r2SCAN with HSE06 band edges run on β-Ca3Al2N4, Ca-on-Al antisite (remark: further charges may be stable) finished: transition level above valence band (0/-1) = 1.14 eV, transition level below conduction band (0/-1) = 2.60 eV
r2SCAN+rVV10 with HSE06 band edges run on Ag1 Cu2 Se4 Ta1 [P-42m], Cu-on-Ta antisite finished: transition level above valence band (-2/-3) = 2.26 eV, transition level below conduction band (-2/-3) = 0.05 eV
r²SCAN run on amorphous SrTiO3, H on O's site, mean over sites (remark: the same calculation in HSE06 failed its lab check; a learned potential made the glass) finished: transition level above valence band (+1/0) = 3.28 eV, transition level above valence band (0/-1) = 3.57 eV, transition level above valence band (+1/-1) = 3.43 eV
HSE run on ordered Hf0.5Zr0.5O2 [Pc], Ta–Y complex (Ta_Hf–Y_Hf), chemically ordered alloy (remark: some electrons of Ta_Hf–Y_Hf(-4) may be the host's own; some electrons of Ta_Hf–Y_Hf(-5) may be the host's own; Ta_Hf–Y_Hf(-5) may not be converged) finished: transition level above valence band (-4/-5) = 5.51 eV, transition level below conduction band (-4/-5) = 0.07 eV